Calculated properties

Ni2BiPO6 (Cmcm)
functional: PBE+U
volume of the unit cell (40 atoms): 497.2 Å³

Cd2YCP (P4mm)
functional: r²SCAN
unit cell volume (Z = 1): 101.2 Å³

Si (elemental silicon) (P4_2/mnm)
functional: Tersoff (force field)
unit cell volume: 277.0 Å³
number of atoms in the cell: 12
volume per atom: 23.09 Å³

AuHg2AlSe4 (I-42m)
functional: PET-OMat-S (machine-learned potential)
cell volume (16 atoms): 444.3 Å³
volume per atom: 27.77 Å³